Simulation summary

crystal & space group & functional & result \\
\hline
Y$_{2}$NiPt$_{3}$Ga$_{4}$ & #115 & r2SCAN & magnetic moment 0.00 μB/formula unit \\
RbCu3S2 & C2/m & r2SCAN & total magnetic moment 0.00 μB per formula unit \\